formula	symmetry	theory	unit cell volume [Å³]	number of formula units Z
Ba2Te2Se3S	Amm2, No. 38	PBEsol	474.6	2